{"formula": "In4PH4I5", "sg": "P2, #3", "xc": "r²SCAN+rVV10", "volume of the unit cell [Å³]": 393.1, "number of atoms in the cell": 14, "volume per atom [Å³]": 28.08}
{"formula": "AgSmGe", "sg": "Cmc21, #36", "xc": "DFT (PBEsol)", "volume of the unit cell (Z = 4) [Å³]": 263.4}